a thermal average over PBEsol's bands (fitted to HSE06's, with spin-orbit coupling) gives ordered CuAlTe0.5Se1.5 (C2) a holes' conductivity mass on HSE06's bands of 0.762 mₑ. a thermal average over PBEsol's bands (fitted to HSE06's) predicts that wurtzite-derived BeN2Si has a holes' conductivity mass on HSE06's bands of 1.587 mₑ.